DFT results

Ca3YAlTi3O12 (P1) | B3LYP | computed minimum direct energy gap: 4.51 eV | bandgap calculated with spin–orbit coupling (SOC): 4.50 eV | crystallographic density D_x: 4.27 g cm⁻³ | ΔE vs. competing phases: 38 meV atom⁻¹
Y2Rh2ZnAl (Ibam) | DFT (r2SCAN) | spectral width of the hyperbolic regime: 0.00 eV | interband ε_2 averaged over 800–2500 nm: 43
La2Cd4Zn2GaSn (C222), using the La2Au4Zn2GaSn cell parameters | PET-MAD-S 1.6 (machine-learned potential) (remark: doubtful: it relaxed to a cell whose proportions differ from the given one's by over 8%) | min. optical phonon freq. at Γ (imag. as negative): -27.85 1/cm
PtAuF6 (P-1) | DFT (r2SCAN) | computed energy band gap: 0.97 eV
Co2PdFe2 (C2/m) | PET-OMat-S (machine-learned potential) | VRH shear modulus G: 62.84 GPa | aggregate Young's modulus Y (VRH): 168.4 GPa | ν_H: 0.340 | speed of sound (longitudinal, polycrystalline): 5.345 km s⁻¹ | isotropic aggregate V_S: 2.633 km s⁻¹ | Debye temperature (elastic): 381.2 K
RbPbAsCl6 (P312) | r2SCAN+rVV10 | 4p orbital population per Rb atom (occupied states): 6.0 | Rb 4p-band center vs. VBM (occupied states): -9.05 eV | 6s orbital population per Pb atom (occupied states): 2.0 | Pb 6s-band center vs. VBM (occupied states): -5.80 eV | 6p orbital population per Pb atom (occupied states): 1.2 | 4s orbital population per As atom (occupied states): 2.0
AgAu5Zn2 (Immm) | DFT (r2SCAN) | electronic density of states N(E_F) with SO coupling: 0.28 per eV per atom
Ru2Ir4CoCu (C222) | hybrid DFT (HSE06) (remark: doubtful) | atomic volume: 13.4 Å^3/atom
U(BH4)4(100) surface (Cmcm), 2 H termination above H, B, H (out of 3 H) and 2 H | r2SCAN+rVV10 | outward shift δz of outer H atoms with respect to mid-slab: 0.12 Å
CsAs4O6I (P6/mmm) | r2SCAN+rVV10 shifted to the HSE06 gap | long-wavelength limit of the optical refractive index n_∞: 2.03 | electronic dielectric constant: 4.13 | 589 nm refractive index: 2.10 | long-wavelength Δn: 0.150 | double refraction for 589 nm light: 0.174 | V_d: 20
orthorhombic SrZrO3(001) (distorted by relaxation)/body-centered cubic Nb(110) junction | r2SCAN+rVV10 (remark: it rests on a soft mode; this method missed its lab check) | zero-frequency relative permittivity of the film in the normal direction: 30.5
Ta2PdSe7 (C2/m) | r2SCAN+rVV10 | shortest Ta–Se distance: 2.47 Å | shortest Pd–Se distance: 2.50 Å | distance between nearest selenium atoms: 2.59 Å
YRh2Al (Fm-3m) | DFT (r2SCAN) | mean atoms-in-molecules (AIM) basin volume for Y: 12.6 Å^3 | mean atoms-in-molecules (AIM) basin volume for Rh: 21.8 Å^3 | mean atoms-in-molecules (AIM) basin volume for Al: 9.8 Å^3
Zr2Ni2GaSb(110) surface (I-42d), 4.2 Å thick film | DFT (r2SCAN) | surface energy: 1.86 J m⁻²
diantimony triselenide(010) surface (P21/m), 6.0 Å thick film | SOGGA | conduction band minimum below the vacuum level: 4.58 eV [measured: Sb2Se3 (Pnma): surface electron affinity = 4.15 eV]
cubic SiGe(110)/β-ZrMo2O8(001) junction | r2SCAN+rVV10 | ideal work of separation: 1.19 J m⁻² | shortest nearest-neighbor distance across the interface: 1.65 Å | interfacial dipole: -0.854 eV
RbCdAuS2 (Pcca) | r2SCAN+rVV10 | mean atoms-in-molecules (AIM) charge on Rb: 0.83 e | mean atoms-in-molecules (AIM) charge on Cd: 0.91 e | mean atoms-in-molecules (AIM) charge on Au: -0.03 e | mean atoms-in-molecules (AIM) charge on S: -0.86 e
CaMg2I6 (C2/m) | r2SCAN+rVV10 shifted to the HSE06 gap | long-wavelength limit of the optical refractive index n_∞: 2.02 | electronic dielectric constant: 4.06 | 589 nm refractive index: 2.08 | long-wavelength Δn: 0.033 | double refraction for 589 nm light: 0.039 | V_d: 23
In3PO4 (P63) | DFT (r2SCAN) | indium electric field gradient (V_zz): -10.1 ×10²¹ V/m² | quadrupole asymmetry parameter for indium: 0.22 | size of the In NMR quadrupolar coupling C_Q: 189 MHz | highest In NQR frequency: 31.3 MHz | phosphorus electric field gradient (V_zz): -0.048 ×10²¹ V/m² | quadrupole asymmetry parameter for phosphorus: 0.00
Ag2GaS3 (Cc) | DFT (r2SCAN) | density of electronic states g(E) within roughly 0.4 eV on either side of the Fermi level: 0.513 states/eV per atom
ZnFeSn2O6 (P1) | r2SCAN+U | net spin moment: 0.00 μB per atom
Gd3AsS5Cl2 (Cc) | DFT (r2SCAN) | net spin moment: 0.64 μB per atom
carbon (Fd-3m), substitutional Na impurity | hybrid DFT (HSE06) | charge-state transition level (+/0) referenced to the VBM: 1.74 eV | charge-state transition level (+/0) under the CBM: 3.56 eV | charge-state transition level (-/2-) referenced to the VBM: 4.14 eV | charge-state transition level (-/2-) under the CBM: 1.16 eV | charge-state transition level (2-/3-) referenced to the VBM: 4.84 eV | charge-state transition level (2-/3-) under the CBM: 0.46 eV
SrBiO2Br (Cmcm), N-on-O substitution | r2SCAN with HSE06 band edges | 0–0 transition energy for electron capture starting from charge state 0: 2.71 eV | reorganisation energy λ for electron capture by a centre of charge 0: 0.79 eV | mean phonon energy ħω for electron capture at q = 0: 39 meV | lower limit on the Huang–Rhys factor for electron capture by a center of charge 0: 20.1 | peak emission energy E_em for electron capture at charge 0 (if radiative): 1.93 eV
beta-gallium monotelluride, Na-on-Te substitution, 1 of 16 replaced | rev-vdW-DF2 (remark: doubtful: it includes the strain energy of another functional's geometry) | substitution energy E_sub: 1.26 eV
BaCu9Si4 (I4/mcm) | DFT (r2SCAN) | average on-site force constant of Ba: 124 N/m | average on-site force constant of Cu: 111 N/m | average on-site force constant of Si: 125 N/m
ScSnF7 (P21) | DFT (r2SCAN) | electron Fröhlich parameter α_e: 5.01 | electron polaron binding energy E_p: 304 meV | electron polaron mass: 4.3 m_0 | Fröhlich coupling constant α for holes: 17.2 | ⟨ħω_LO⟩: 56 meV
CdSn2O2BrCl (Cm) | hybrid DFT (HSE06) | computed monolayer bandgap E_g: 3.45 eV
cubic AgBr(100) on orthorhombic Te2SO7(010) | r2SCAN+rVV10 with HSE06 band edges | VBO (AgBr relative to Te2SO7): 3.47 eV | CBO (AgBr relative to Te2SO7): 0.584 eV
KPu2Br5 (Immm) | r2SCAN+rVV10 | shortest Pu–Br distance: 2.91 Å | shortest K–Br distance: 3.45 Å
Y3Ru2Ag (P4/mmm) | DFT (r2SCAN) | ω_p: 4.24 eV | RMS Fermi velocity: 5.70 ×10⁵ m/s | resistivity–mean free path product (ρλ): 16.6 ×10⁻¹⁶ Ω m² | minimum unscreened plasma frequency: 3.46 eV | max. plasma freq.: 5.47 eV | product of resistivity and electron mean free path along the most favourable axis: 10.2 ×10⁻¹⁶ Ω m²
FeIr (Pm-3m) | DFT (r2SCAN) | atomic volume: 13.4 Å^3/atom